{"formula": "Rb2Ag(SCN)3", "sg": "P2_1/c, No. 14", "xc": "r2SCAN", "enthalpy of formation [eV/atom]": -0.29}
{"formula": "Pd2PtGa8", "sg": "C2/m, No. 12", "xc": "r2SCAN", "enthalpy of formation [eV/atom]": -0.36}